Computed values

Formula; Space group; Case; Method; Remark; Result
tetragonal arsenic anhydride; -; O-site N, Wyckoff position 8b (0.02, 0.76, 0.67), chemical potentials fixed by the host's decomposition products; r2SCAN with HSE06 band edges; -; "formation energy with Fermi level at valence band top (charge 0) 4.24 eV; formation energy with Fermi level at valence band top (charge -1) 6.58 eV"
SrCuAs; P63/mmc; Mg on Cu's site, in the growth that favours it most; r2SCAN with HSE06 band edges; -; "formation energy with Fermi level at valence band top (charge +1) 1.03 eV; formation energy with Fermi level at valence band top (charge 0) 1.53 eV"
double perovskite Sr2DyNbO6; -; Sr-site La, under the most favorable growth conditions for the defect; r2SCAN with HSE06 band edges; further charges may be stable; "formation energy with Fermi level at valence band top (charge +1) -4.07 eV; formation energy with Fermi level at valence band top (charge 0) 0.26 eV"
Sb2Se3; C2/m; interstitial H, in the growth that favours it most; r2SCAN+rVV10 with HSE06 band edges; -; "formation energy with Fermi level at valence band top (charge +1) 0.85 eV; formation energy with Fermi level at valence band top (charge -1) 1.96 eV"
BaSi2O2N2; Pbcn; Si-site Al, under the most favorable growth conditions for the defect; r2SCAN with HSE06 band edges; further charges may be stable; "formation energy with Fermi level at valence band top (charge 0) 2.60 eV; formation energy with Fermi level at valence band top (charge -1) 3.67 eV"
thallous formate; Pnna; Tl-site K, assuming phase equilibrium with the bulk decomposition products; r2SCAN with HSE06 band edges; further charges may be stable; formation energy with Fermi level at valence band top (charge 0) 0.37 eV
C20H10F2N2O2; P-1; H vacancy defect, Wyckoff 2i, x = 0.11, y = 0.28, z = 0.38, at equilibrium with the decomposition phases; r2SCAN+rVV10 with HSE06 band edges; further charges may be stable; "formation energy with Fermi level at valence band top (charge 0) 2.19 eV; formation energy with Fermi level at valence band top (charge -1) 5.09 eV"
Na3SiSe4; P2_1/c; Se-site Sb, Wyckoff 4e, fractional coordinates (0.48, 0.15, 0.22), defect formation energy minimized over allowed chemical potentials; r2SCAN+rVV10 with HSE06 band edges; -; "formation energy with Fermi level at valence band top (charge +1) 1.29 eV; formation energy with Fermi level at valence band top (charge 0) 2.14 eV; formation energy with Fermi level at valence band top (charge -1) 3.79 eV"